{"compound": "Cd₃BeO₄", "space_group": "Pmn2₁, No. 31", "method": "r2SCAN+SOC", "remark": "The undoped crystal's own electrons and holes change the coefficient by 10 μV/K or more up to 10¹⁹ per cm³ at 900 K, and the second set's often at heavier doping and lower temperature too. Those values, of which some even have their sign reversed, hang on the gap, and on giving electrons and holes the same relaxation time. r2SCAN usually makes a gap too narrow. HSE06 gives these bands a gap of 1.84 eV", "intrinsic σ/τ at 600 K [×10¹⁸ per Ω m s]": 0.0015, "intrinsic σ/τ at 900 K [×10¹⁸ per Ω m s]": 0.051}
{"compound": "AgHg₂InS₄", "space_group": "Cm, No. 8", "method": "r2SCAN+SOC", "remark": "The undoped crystal's own electrons and holes change the coefficient by 10 μV/K or more up to 10¹⁹ per cm³ at 300 K, up to 10²⁰ at 600 K and up to 10²⁰ at 900 K, and the second set's often at heavier doping and lower temperature too. Those values, of which some even have their sign reversed, hang on the gap, and on giving electrons and holes the same relaxation time. r2SCAN usually makes a gap too narrow. HSE06 gives these bands a gap of 0.68 eV", "intrinsic σ/τ at 300 K [×10¹⁸ per Ω m s]": 0.29, "intrinsic σ/τ at 600 K [×10¹⁸ per Ω m s]": 1.3, "intrinsic σ/τ at 900 K [×10¹⁸ per Ω m s]": 2.7}
{"compound": "Ge₂TeSe", "space_group": "Pmc2₁, No. 26", "method": "r2SCAN+SOC", "remark": "The undoped crystal's own electrons and holes change the coefficient by 10 μV/K or more up to 10¹⁹ per cm³ at 600 K and up to 10²⁰ at 900 K, and the second set's often at heavier doping and lower temperature too. Those values hang on the gap, and on giving electrons and holes the same relaxation time. r2SCAN usually makes a gap too narrow. HSE06 gives these bands a gap of 0.36 eV", "c-axis electrical conductivity per relaxation time σ/τ of the undoped material at 300 K [×10¹⁸ per Ω m s]": 0.0082, "c-axis electrical conductivity per relaxation time σ/τ of the undoped material at 600 K [×10¹⁸ per Ω m s]": 0.30, "c-axis electrical conductivity per relaxation time σ/τ of the undoped material at 900 K [×10¹⁸ per Ω m s]": 1.3}
{"compound": "TiGeTe₄", "space_group": "Cmc2₁, No. 36", "method": "r2SCAN+SOC", "remark": "The undoped crystal's own electrons and holes change the coefficient by 10 μV/K or more up to 10¹⁸ per cm³ at 300 K, up to 10¹⁹ at 600 K and up to 10²⁰ at 900 K, and the second set's often at heavier doping and lower temperature too. Those values hang on the gap, and on giving electrons and holes the same relaxation time. r2SCAN usually makes a gap too narrow", "intrinsic a-axis conductivity per unit relaxation time (σ_a/τ) at T = 300 K [×10¹⁸ per Ω m s]": 0.020, "intrinsic a-axis conductivity per unit relaxation time (σ_a/τ) at T = 600 K [×10¹⁸ per Ω m s]": 0.67, "intrinsic a-axis conductivity per unit relaxation time (σ_a/τ) at T = 900 K [×10¹⁸ per Ω m s]": 2.9, "σ_b/τ (undoped, 300 K) [×10¹⁸ per Ω m s]": 0.0075, "σ_b/τ (undoped, 600 K) [×10¹⁸ per Ω m s]": 0.23, "σ_b/τ (undoped, 900 K) [×10¹⁸ per Ω m s]": 0.88}
{"compound": "In₂HfS₃", "space_group": "P2₁/m, No. 11", "method": "r2SCAN+SOC", "remark": "The undoped crystal's own electrons and holes change the coefficient by 10 μV/K or more up to 10¹⁹ per cm³ at 300 K, up to 10²⁰ at 600 K and up to 10²⁰ at 900 K, and the second set's often at heavier doping and lower temperature too. Those values, of which some even have their sign reversed, hang on the gap, and on giving electrons and holes the same relaxation time. r2SCAN usually makes a gap too narrow. HSE06 gives these bands a gap of 0.11 eV", "intrinsic σ/τ at 300 K [×10¹⁸ per Ω m s]": 1.4, "intrinsic σ/τ at 600 K [×10¹⁸ per Ω m s]": 4.7, "intrinsic σ/τ at 900 K [×10¹⁸ per Ω m s]": 8.7}
{"compound": "NbNiTe₅", "space_group": "Cmcm, No. 63", "method": "HSE06+SOC", "intrinsic σ/τ at 300 K [×10¹⁸ per Ω m s]": 160, "intrinsic σ/τ at 600 K [×10¹⁸ per Ω m s]": 160, "intrinsic σ/τ at 900 K [×10¹⁸ per Ω m s]": 160}
{"compound": "Hg₂ZnSe₃", "space_group": "Cc, No. 9", "method": "HSE06+SOC", "undoped electrical conductivity over relaxation time along the best-conducting direction at 300 K [×10¹⁸ per Ω m s]": 0.00012, "undoped electrical conductivity over relaxation time along the best-conducting direction at 600 K [×10¹⁸ per Ω m s]": 0.035, "undoped electrical conductivity over relaxation time along the best-conducting direction at 900 K [×10¹⁸ per Ω m s]": 0.28, "σ_2/τ (undoped, 300 K) [×10¹⁸ per Ω m s]": 0.00012, "σ_2/τ (undoped, 600 K) [×10¹⁸ per Ω m s]": 0.033, "σ_2/τ (undoped, 900 K) [×10¹⁸ per Ω m s]": 0.27}
{"compound": "Cu2HgGeSe3S", "space_group": "Cm", "method": "r2SCAN+SOC", "remark": "The undoped crystal's own electrons and holes change the coefficient by 10 μV/K or more up to 10¹⁹ per cm³ at 300 K, up to 10²⁰ at 600 K and up to 10²⁰ at 900 K, and the second set's often at heavier doping and lower temperature too. Those values, of which some even have their sign reversed, hang on the gap, and on giving electrons and holes the same relaxation time. r2SCAN usually makes a gap too narrow. HSE06 gives these bands a gap of 0.58 eV", "undoped electrical conductivity over relaxation time along the best-conducting direction at 300 K [×10¹⁸ per Ω m s]": 0.55, "undoped electrical conductivity over relaxation time along the best-conducting direction at 600 K [×10¹⁸ per Ω m s]": 1.7, "undoped electrical conductivity over relaxation time along the best-conducting direction at 900 K [×10¹⁸ per Ω m s]": 3.6, "σ_2/τ (undoped, 300 K) [×10¹⁸ per Ω m s]": 0.39, "σ_2/τ (undoped, 600 K) [×10¹⁸ per Ω m s]": 1.4, "σ_2/τ (undoped, 900 K) [×10¹⁸ per Ω m s]": 3.3}
{"compound": "YMgTl", "space_group": "P-62m, No. 189", "method": "HSE06+SOC", "intrinsic σ/τ at 300 K [×10¹⁸ per Ω m s]": 32, "intrinsic σ/τ at 600 K [×10¹⁸ per Ω m s]": 34, "intrinsic σ/τ at 900 K [×10¹⁸ per Ω m s]": 37}
{"compound": "Zr₂TiNi₂Pd₂As₄", "space_group": "Pm, No. 6", "method": "r2SCAN+SOC", "remark": "The undoped crystal's own electrons and holes change the coefficient by 10 μV/K or more up to 10²⁰ per cm³ at 300 K, up to 10²¹ at 600 K and up to 10²¹ at 900 K, and the second set's often at heavier doping and lower temperature too. Those values, of which some even have their sign reversed, hang on the overlap, and on giving electrons and holes the same relaxation time. r2SCAN can close a real gap. HSE06 gives these bands no gap", "undoped electrical conductivity over relaxation time along the best-conducting direction at 300 K [×10¹⁸ per Ω m s]": 21, "undoped electrical conductivity over relaxation time along the best-conducting direction at 600 K [×10¹⁸ per Ω m s]": 26, "undoped electrical conductivity over relaxation time along the best-conducting direction at 900 K [×10¹⁸ per Ω m s]": 33, "σ_2/τ (undoped, 300 K) [×10¹⁸ per Ω m s]": 15, "σ_2/τ (undoped, 600 K) [×10¹⁸ per Ω m s]": 20, "σ_2/τ (undoped, 900 K) [×10¹⁸ per Ω m s]": 23}
{"compound": "In₄SeS₃", "space_group": "Pmn2₁, No. 31", "method": "r2SCAN+SOC", "remark": "The undoped crystal's own electrons and holes change the coefficient by 10 μV/K or more up to 10¹⁸ per cm³ at 900 K, and the second set's often at heavier doping and lower temperature too. Those values hang on the gap, and on giving electrons and holes the same relaxation time. r2SCAN usually makes a gap too narrow. HSE06 gives these bands a gap of 1.48 eV", "intrinsic a-axis conductivity per unit relaxation time (σ_a/τ) at T = 600 K [×10¹⁸ per Ω m s]": 0.00024, "intrinsic a-axis conductivity per unit relaxation time (σ_a/τ) at T = 900 K [×10¹⁸ per Ω m s]": 0.016, "σ_b/τ (undoped, 600 K) [×10¹⁸ per Ω m s]": 0.00017, "σ_b/τ (undoped, 900 K) [×10¹⁸ per Ω m s]": 0.011, "c-axis electrical conductivity per relaxation time σ/τ of the undoped material at 600 K [×10¹⁸ per Ω m s]": 7.3e-05, "c-axis electrical conductivity per relaxation time σ/τ of the undoped material at 900 K [×10¹⁸ per Ω m s]": 0.0047}
{"compound": "MgHgTe2", "space_group": "I-42d", "method": "HSE06+SOC", "intrinsic a-axis conductivity per unit relaxation time (σ_a/τ) at T = 900 K [×10¹⁸ per Ω m s]": 0.00098, "c-axis electrical conductivity per relaxation time σ/τ of the undoped material at 900 K [×10¹⁸ per Ω m s]": 0.00094}
{"compound": "Sn7GeO16", "space_group": "Immm", "method": "r2SCAN+SOC", "intrinsic a-axis conductivity per unit relaxation time (σ_a/τ) at T = 900 K [×10¹⁸ per Ω m s]": 0.00010, "σ_b/τ (undoped, 900 K) [×10¹⁸ per Ω m s]": 9.9e-05, "c-axis electrical conductivity per relaxation time σ/τ of the undoped material at 900 K [×10¹⁸ per Ω m s]": 0.00012}
{"compound": "CuInP2Se6", "space_group": "P-31c", "method": "r2SCAN+SOC", "remark": "The undoped crystal's own electrons and holes change the coefficient by 10 μV/K or more up to 10¹⁹ per cm³ at 600 K and up to 10²⁰ at 900 K, and the second set's often at heavier doping and lower temperature too. Those values, of which some even have their sign reversed, hang on the gap, and on giving electrons and holes the same relaxation time. r2SCAN usually makes a gap too narrow", "intrinsic σ/τ at 300 K [×10¹⁸ per Ω m s]": 0.00012, "intrinsic σ/τ at 600 K [×10¹⁸ per Ω m s]": 0.067, "intrinsic σ/τ at 900 K [×10¹⁸ per Ω m s]": 0.63}
{"compound": "Cd₂P₃Cl", "space_group": "C2/c, No. 15", "method": "r2SCAN+SOC", "intrinsic σ/τ at 900 K [×10¹⁸ per Ω m s]": 0.00075}
{"compound": "Ca2Sb2O2Se3", "space_group": "C2/m", "method": "HSE06+SOC", "undoped electrical conductivity over relaxation time along the best-conducting direction at 300 K [×10¹⁸ per Ω m s]": 2e-05, "undoped electrical conductivity over relaxation time along the best-conducting direction at 600 K [×10¹⁸ per Ω m s]": 0.025, "undoped electrical conductivity over relaxation time along the best-conducting direction at 900 K [×10¹⁸ per Ω m s]": 0.36, "σ_2/τ (undoped, 300 K) [×10¹⁸ per Ω m s]": 8.2e-06, "σ_2/τ (undoped, 600 K) [×10¹⁸ per Ω m s]": 0.011, "σ_2/τ (undoped, 900 K) [×10¹⁸ per Ω m s]": 0.17}
{"compound": "BaCaMgSb₂", "space_group": "Cmc2₁, No. 36", "method": "r2SCAN+SOC", "remark": "The undoped crystal's own electrons and holes change the coefficient by 10 μV/K or more up to 10¹⁸ per cm³ at 600 K and up to 10¹⁹ at 900 K, and the second set's often at heavier doping and lower temperature too. Those values hang on the gap, and on giving electrons and holes the same relaxation time. r2SCAN usually makes a gap too narrow. HSE06 gives these bands a gap of 0.63 eV", "c-axis electrical conductivity per relaxation time σ/τ of the undoped material at 300 K [×10¹⁸ per Ω m s]": 8.4e-05, "c-axis electrical conductivity per relaxation time σ/τ of the undoped material at 600 K [×10¹⁸ per Ω m s]": 0.027, "c-axis electrical conductivity per relaxation time σ/τ of the undoped material at 900 K [×10¹⁸ per Ω m s]": 0.23}
{"compound": "InGa₇As₈", "space_group": "F-43m, No. 216", "method": "HSE06+SOC", "intrinsic σ/τ at 600 K [×10¹⁸ per Ω m s]": 0.00020, "intrinsic σ/τ at 900 K [×10¹⁸ per Ω m s]": 0.0092}
{"compound": "DyBi2O4Cl", "space_group": "P4/mmm", "method": "r2SCAN+SOC", "intrinsic σ/τ at 900 K [×10¹⁸ per Ω m s]": 0.00020}
{"compound": "Hf₃N₄", "space_group": "C2/m, No. 12", "method": "HSE06+SOC", "intrinsic σ/τ at 900 K [×10¹⁸ per Ω m s]": 0.00010}
{"compound": "Ag₃Bi₃TiS₈", "space_group": "R-3m, No. 166", "method": "r2SCAN+SOC", "remark": "The undoped crystal's own electrons and holes change the coefficient by 10 μV/K or more up to 10¹⁸ per cm³ at 600 K and up to 10¹⁹ at 900 K, and the second set's often at heavier doping and lower temperature too. Those values hang on the gap, and on giving electrons and holes the same relaxation time. r2SCAN usually makes a gap too narrow. HSE06 gives these bands a gap of 0.89 eV", "intrinsic a-axis conductivity per unit relaxation time (σ_a/τ) at T = 300 K [×10¹⁸ per Ω m s]": 0.00031, "intrinsic a-axis conductivity per unit relaxation time (σ_a/τ) at T = 600 K [×10¹⁸ per Ω m s]": 0.17, "intrinsic a-axis conductivity per unit relaxation time (σ_a/τ) at T = 900 K [×10¹⁸ per Ω m s]": 1.5, "c-axis electrical conductivity per relaxation time σ/τ of the undoped material at 300 K [×10¹⁸ per Ω m s]": 0.00012, "c-axis electrical conductivity per relaxation time σ/τ of the undoped material at 600 K [×10¹⁸ per Ω m s]": 0.071, "c-axis electrical conductivity per relaxation time σ/τ of the undoped material at 900 K [×10¹⁸ per Ω m s]": 0.71}
{"compound": "SrAg₂SnSe₄", "space_group": "I222, No. 23", "method": "r2SCAN+SOC", "remark": "The undoped crystal's own electrons and holes change the coefficient by 10 μV/K or more up to 10¹⁸ per cm³ at 300 K, up to 10¹⁹ at 600 K and up to 10¹⁹ at 900 K, and the second set's often at heavier doping and lower temperature too. Those values hang on the gap, and on giving electrons and holes the same relaxation time. r2SCAN usually makes a gap too narrow. HSE06 gives these bands a gap of 0.62 eV", "c-axis electrical conductivity per relaxation time σ/τ of the undoped material at 300 K [×10¹⁸ per Ω m s]": 0.0095, "c-axis electrical conductivity per relaxation time σ/τ of the undoped material at 600 K [×10¹⁸ per Ω m s]": 0.17, "c-axis electrical conductivity per relaxation time σ/τ of the undoped material at 900 K [×10¹⁸ per Ω m s]": 0.57}
{"compound": "V₂MoO₈", "space_group": "C2/m, No. 12", "method": "r2SCAN+SOC", "remark": "The undoped crystal's own electrons and holes change the coefficient by 10 μV/K or more up to 10²⁰ per cm³ at 300 K, up to 10²¹ at 600 K and up to 10²¹ at 900 K, and the second set's often at heavier doping and lower temperature too. Those values, of which some even have their sign reversed, hang on the gap, and on giving electrons and holes the same relaxation time. r2SCAN usually makes a gap too narrow", "undoped electrical conductivity over relaxation time along the best-conducting direction at 300 K [×10¹⁸ per Ω m s]": 1.5, "undoped electrical conductivity over relaxation time along the best-conducting direction at 600 K [×10¹⁸ per Ω m s]": 8.0, "undoped electrical conductivity over relaxation time along the best-conducting direction at 900 K [×10¹⁸ per Ω m s]": 16, "σ_2/τ (undoped, 300 K) [×10¹⁸ per Ω m s]": 1.2, "σ_2/τ (undoped, 600 K) [×10¹⁸ per Ω m s]": 6.4, "σ_2/τ (undoped, 900 K) [×10¹⁸ per Ω m s]": 13}
{"compound": "Li₃DySb₂", "space_group": "P-3m1, No. 164", "method": "r2SCAN+SOC", "remark": "The undoped crystal's own electrons and holes change the coefficient by 10 μV/K or more up to 10¹⁹ per cm³ at 300 K, up to 10²⁰ at 600 K and up to 10²⁰ at 900 K, and the second set's often at heavier doping and lower temperature too. Those values, of which some even have their sign reversed, hang on the overlap, and on giving electrons and holes the same relaxation time. r2SCAN can close a real gap. In the DFT code and without spin-orbit coupling, HSE06 gives these bands a gap of 0.12 eV", "intrinsic σ/τ at 300 K [×10¹⁸ per Ω m s]": 4.6, "intrinsic σ/τ at 600 K [×10¹⁸ per Ω m s]": 7.5, "intrinsic σ/τ at 900 K [×10¹⁸ per Ω m s]": 11}
{"compound": "Sb2Se3", "space_group": "P21/m", "method": "HSE06+SOC", "intrinsic σ/τ at 600 K [×10¹⁸ per Ω m s]": 0.053, "intrinsic σ/τ at 900 K [×10¹⁸ per Ω m s]": 0.36}
{"compound": "In5As3S3", "space_group": "Pmm2", "method": "r2SCAN+SOC", "remark": "The undoped crystal's own electrons and holes change the coefficient by 10 μV/K or more up to 10¹⁸ per cm³ at 900 K, and the second set's often at heavier doping and lower temperature too. Those values hang on the gap, and on giving electrons and holes the same relaxation time. r2SCAN usually makes a gap too narrow. HSE06 gives these bands a gap of 0.98 eV", "intrinsic σ/τ at 600 K [×10¹⁸ per Ω m s]": 0.0058, "intrinsic σ/τ at 900 K [×10¹⁸ per Ω m s]": 0.082}
{"compound": "PbS₂", "space_group": "I4/mcm, No. 140", "method": "r2SCAN+SOC", "remark": "The undoped crystal's own electrons and holes change the coefficient by 10 μV/K or more up to 10¹⁸ per cm³ at 300 K, up to 10¹⁹ at 600 K and up to 10¹⁹ at 900 K, and the second set's often at heavier doping and lower temperature too. Those values, of which some even have their sign reversed, hang on the gap, and on giving electrons and holes the same relaxation time. r2SCAN usually makes a gap too narrow. HSE06 gives these bands a gap of 0.25 eV", "intrinsic a-axis conductivity per unit relaxation time (σ_a/τ) at T = 300 K [×10¹⁸ per Ω m s]": 0.45, "intrinsic a-axis conductivity per unit relaxation time (σ_a/τ) at T = 600 K [×10¹⁸ per Ω m s]": 1.6, "intrinsic a-axis conductivity per unit relaxation time (σ_a/τ) at T = 900 K [×10¹⁸ per Ω m s]": 3.3, "c-axis electrical conductivity per relaxation time σ/τ of the undoped material at 300 K [×10¹⁸ per Ω m s]": 0.55, "c-axis electrical conductivity per relaxation time σ/τ of the undoped material at 600 K [×10¹⁸ per Ω m s]": 2.1, "c-axis electrical conductivity per relaxation time σ/τ of the undoped material at 900 K [×10¹⁸ per Ω m s]": 4.0}
{"compound": "BaTaO₂N", "space_group": "P4/mmm, No. 123", "method": "r2SCAN+SOC", "remark": "The undoped crystal's own electrons and holes change the coefficient by 10 μV/K or more up to 10¹⁹ per cm³ at 900 K, and the second set's often at heavier doping and lower temperature too. Those values hang on the gap, and on giving electrons and holes the same relaxation time. r2SCAN usually makes a gap too narrow. HSE06 gives these bands a gap of 1.43 eV", "intrinsic a-axis conductivity per unit relaxation time (σ_a/τ) at T = 300 K [×10¹⁸ per Ω m s]": 4e-06, "intrinsic a-axis conductivity per unit relaxation time (σ_a/τ) at T = 600 K [×10¹⁸ per Ω m s]": 0.0065, "intrinsic a-axis conductivity per unit relaxation time (σ_a/τ) at T = 900 K [×10¹⁸ per Ω m s]": 0.12, "c-axis electrical conductivity per relaxation time σ/τ of the undoped material at 300 K [×10¹⁸ per Ω m s]": 7.4e-06, "c-axis electrical conductivity per relaxation time σ/τ of the undoped material at 600 K [×10¹⁸ per Ω m s]": 0.012, "c-axis electrical conductivity per relaxation time σ/τ of the undoped material at 900 K [×10¹⁸ per Ω m s]": 0.22}
{"compound": "SrCuAs", "space_group": "P6₃/mmc, No. 194", "method": "HSE06+SOC", "intrinsic a-axis conductivity per unit relaxation time (σ_a/τ) at T = 300 K [×10¹⁸ per Ω m s]": 0.00034, "intrinsic a-axis conductivity per unit relaxation time (σ_a/τ) at T = 600 K [×10¹⁸ per Ω m s]": 0.095, "intrinsic a-axis conductivity per unit relaxation time (σ_a/τ) at T = 900 K [×10¹⁸ per Ω m s]": 0.82, "c-axis electrical conductivity per relaxation time σ/τ of the undoped material at 300 K [×10¹⁸ per Ω m s]": 6e-05, "c-axis electrical conductivity per relaxation time σ/τ of the undoped material at 600 K [×10¹⁸ per Ω m s]": 0.021, "c-axis electrical conductivity per relaxation time σ/τ of the undoped material at 900 K [×10¹⁸ per Ω m s]": 0.19}
{"compound": "Cu₂ZnTiS₄", "space_group": "I-42m, No. 121", "method": "HSE06+SOC", "intrinsic σ/τ at 900 K [×10¹⁸ per Ω m s]": 0.00043}
{"compound": "In₆S₇", "space_group": "P2₁/m, No. 11", "method": "HSE06+SOC", "intrinsic σ/τ at 600 K [×10¹⁸ per Ω m s]": 0.0013, "intrinsic σ/τ at 900 K [×10¹⁸ per Ω m s]": 0.033}
{"compound": "Ti₂Pt₂GaSb", "space_group": "I-42d, No. 122", "method": "r2SCAN+SOC", "remark": "The undoped crystal's own electrons and holes change the coefficient by 10 μV/K or more up to 10¹⁸ per cm³ at 600 K and up to 10¹⁹ at 900 K, and the second set's often at heavier doping and lower temperature too. Those values hang on the gap, and on giving electrons and holes the same relaxation time. HSE06 gives these bands a gap of 1.34 eV", "intrinsic a-axis conductivity per unit relaxation time (σ_a/τ) at T = 600 K [×10¹⁸ per Ω m s]": 0.0040, "intrinsic a-axis conductivity per unit relaxation time (σ_a/τ) at T = 900 K [×10¹⁸ per Ω m s]": 0.095, "c-axis electrical conductivity per relaxation time σ/τ of the undoped material at 600 K [×10¹⁸ per Ω m s]": 0.0023, "c-axis electrical conductivity per relaxation time σ/τ of the undoped material at 900 K [×10¹⁸ per Ω m s]": 0.057}